DFT results

r2SCAN predicts that the (110) orthorhombic SnSrO3 surface (space group Pnma) has a surface energy of 1.3 J/m2. r2SCAN+rVV10 predicts that the (112) In4RhPr surface (space group Cmcm) (remark: perhaps lowered by a distortion) has a surface energy of 1.1 J/m2. r2SCAN predicts that the (121) orthorhombic perovskite IrCaO3 surface has a surface energy of 1.5 J/m2. r2SCAN gives the (101) RhNi15Fe4 surface (space group P4/mmm) a surface energy of 2.7 J/m2. r2SCAN+rVV10 gives the (100) W2NaO4I4Cl surface (space group Cc) a surface energy of 0.1 J/m2. PBEsol predicts that the (100) BiAgSF2 surface (space group Cmcm) (film thickness 3.8 Å) has a surface energy of 0.2 J/m2. r2SCAN predicts that the (001) Ru2CuO6 surface (space group P42/mnm) (RuO2 termination above CuO2) has a surface energy of 1.2 J/m2. r2SCAN gives the (10-14) OsRe5Zr3 surface (space group R-3) a surface energy of 3.0 J/m2. r2SCAN predicts that the (10-1) Al4Os8Ge3Si6 surface (space group C2/c) has a surface energy of 2.3 J/m2. r2SCAN gives the (112) Be3SiB2 surface (space group I-42d) (remark: may be polar) a surface energy of 1.5 J/m2. r2SCAN predicts that the (401) InRb2Ge4As7 surface (space group Cm) has a surface energy of 0.3 J/m2. r2SCAN+rVV10 gives the (100) TiCdTl2Te4 surface (space group I-42m) a surface energy of 0.3 J/m2. r2SCAN+rVV10 gives the (01-15) surface of GaSn2Bi (space group R3m) a surface energy of 0.7 J/m2. r2SCAN gives the (010) Pb2P2S6 surface (space group P21/c) a surface energy of 0.2 J/m2. r2SCAN predicts that the (110) surface of Ti2Ga3 (space group P4/m) (13.2 Å film) has a surface energy of 2.1 J/m2. r2SCAN+D4 predicts that the (10-13) surface of Hf3C2 (space group P-3m1) has a surface energy of 2.1 J/m2. r2SCAN+rVV10 predicts that the (0001) surface of CsMgBi (space group P63/mmc) (another cut) (remark: may be polar) has a surface energy of 0.6 J/m2. r2SCAN gives the (101) surface of Fe3Co4Ga (space group P4/mmm) (ending in half a plane of Fe over 2 Co) a surface energy of 3.0 J/m2. r2SCAN+rVV10 predicts that the (0001) Cd2CaSb2 surface (space group P-3m1) has a surface energy of 0.6 J/m2. r2SCAN gives the (100) surface of Cu2GaF6 (space group Pnnm) (ending in 2 F over F) a surface energy of 0.4 J/m2. MS1 gives the (100) ordered InP0.5As0.5 surface (space group Pmn21) (film thickness 10.6 Å) (remark: doubtful: it includes the strain energy of another functional's geometry) a surface energy of 0.6 J/m2. As measured, the (100) surface of Si (Fd-3m) has a surface energy of 1.36 J/m² (diamond, single crystal, (100) face). r2SCAN gives the (100) Si surface a surface energy of 1.5 J/m2. r2SCAN+rVV10 gives the (010) Mg3TeSe2 surface (space group Cc) a surface energy of 0.5 J/m2. r2SCAN predicts that the (001) Ga2CuAsS2 surface (space group I-4m2) (remark: may be polar) has a surface energy of 1.3 J/m2.